DFT results

Within r2SCAN, YbMg$_2$ intermetallic [P6$_3$/mmc] is found to have a net magnetic moment of 0.00 μB per formula unit.